Calculated properties

Calculations on Li9BiSb2 (space group No. 71) ((001) biaxial strain, ε = -1.5%) with mTASK yield a hole mass (harmonic mean over directions) of 0.323 m_e. With AK13, we obtain for Mg4ZnS5 (space group No. 160) (ε_[11-20] = -1.5%, uniaxial) a hole mass (harmonic mean over directions) of 0.868 m_e. Calculations on Al4ZrGeO10 (space group No. 38) with LAK (remark: doubtful) yield a hole mass (harmonic mean over directions) of 1.405 m_e. Calculations on Na2CuPS4 (space group No. 82) with SCAN+rVV10 (remark: doubtful) yield a hole mass (harmonic mean over directions) of 6.686 m_e. Calculations on SbN2F5 (space group No. 71) with TASK (remark: doubtful) yield a hole mass (harmonic mean over directions) of 7.440 m_e. Calculations on Sr3Sc2Li2O5Se2 (space group No. 139) with r²SCAN+D3(BJ) yield a hole mass (harmonic mean over directions) of 0.842 m_e. Calculations on NbCoSi (space group No. 216) with r2SCAN yield a hole mass (harmonic mean over directions) of 0.554 m_e, a shear modulus (Hill average) of 117.8 GPa, a Young's modulus (Hill average) of 297.2 GPa, an elastic constant C11 of 366.9 GPa and an elastic constant C12 of 128.9 GPa. Calculations on Mg4SiGe3P2As6 (space group No. 1) with GLLB-SC yield a hole mass (harmonic mean over directions) of 0.280 m_e. Calculations on AlCrO2Cl2 (space group No. 25) with r²SCAN+D3(BJ) (remark: doubtful) yield a hole mass (harmonic mean over directions) of 1.202 m_e. Calculations on Ba4Sn2SO7 (space group No. 12) with HSE06 (remark: doubtful) yield a hole mass (harmonic mean over directions) of 0.989 m_e. With PBEsol, we obtain for PbTiAs2O8 (space group No. 12) ((010) biaxial strain, ε_∥ = +4.5%, ε_⊥ = 0) (remark: doubtful) a hole mass (harmonic mean over directions) of 2.399 m_e. Calculations on K5HBr4 (space group No. 166) with PBEsol yield a hole mass (harmonic mean over directions) of 5.507 m_e. Calculations on LaAlF6 (space group No. 225) with PBEsol (remark: doubtful) yield a hole mass (harmonic mean over directions) of 5.621 m_e. With r²SCAN+D3(BJ), we obtain for GaB3N2As2 (space group No. 25) (remark: doubtful: the gap is so narrow that the bands may be inverted) a hole mass (harmonic mean over directions) of 0.153 m_e. Calculations on Sc4N2O3 (space group No. 12) with r2SCAN (remark: doubtful) yield a hole mass (harmonic mean over directions) of 3.055 m_e. Calculations on Ag2InBr5 (space group No. 63) with PBEsol yield a hole mass (harmonic mean over directions) of 0.709 m_e. Calculations on KNaCu2Te2 (space group No. 164) with PBEsol yield a hole mass (harmonic mean over directions) of 0.165 m_e, a shear modulus (Hill average) of 20.23 GPa, a Young's modulus (Hill average) of 50.72 GPa, an elastic constant C11 of 103.0 GPa and an elastic constant C12 of 41.72 GPa. Calculations on C4H6N2Te3 (space group P21/c) with r²SCAN+D4 yield a hole mass (harmonic mean over directions) of 1.565 m_e. Calculations on LaPbO2Br (space group No. 107) with mTASK yield a hole mass (harmonic mean over directions) of 2.357 m_e. With PBEsol, we obtain for pre-perovskite PbTiO3 (space group I4/m) (at 15 GPa) a hole mass (harmonic mean over directions) of 0.858 m_e. Calculations on N (space group No. 12) (under an applied pressure of 1 GPa) with rev-vdW-DF2 (remark: doubtful) yield a hole mass (harmonic mean over directions) of 4.582 m_e. With rMGGAC, we obtain for Li3AsO4 (space group No. 218) ((001) biaxial strain, ε = +3%) a hole mass (harmonic mean over directions) of 1.944 m_e and a median energy of the optical transitions of 11.37 eV. Calculations on Ag2Zn2TeO6 (space group No. 12) with PBEsol yield a hole mass (harmonic mean over directions) of 1.642 m_e, a shear modulus (Hill average) of 25.04 GPa, a Young's modulus (Hill average) of 68.10 GPa, a Poisson's ratio (Hill average) of 0.360 and a longitudinal speed of sound in a polycrystal of 4.300 km/s. Calculations on Cs2Mg2AsSb (space group No. 99) with N12 yield a hole mass (harmonic mean over directions) of 0.507 m_e, a shear modulus (Hill average) of 11.76 GPa, a Young's modulus (Hill average) of 27.54 GPa, an elastic constant C11 of 48.10 GPa and an elastic constant C12 of 5.51 GPa.